r2SCAN+rVV10 run on Ba2F2Te (I4/mmm), (001) slab, terminated by half a plane of Te, with Ba beneath finished: surface energy σ = 0.8 J m-2